- Pb3Fe2O4Cl2 (I4/mmm): PET-OMat-S (machine-learned potential) cell volume V (22 atoms) 394.8 Å³
- Mg2Hg2Se3Te (R3m): r²SCAN unit-cell volume (hexagonal axes) 709.3 Å³, number of formula units Z 3, volume per atom 29.56 Å³
- Ni2GeSi (Pmc21): GGA-PBEsol unit cell volume 99.77 Å³, number of formula units Z 2
- AgBSe2 (I-42d): PBEsol+D3(BJ) cell volume 288.8 Å³, number of atoms in the cell 16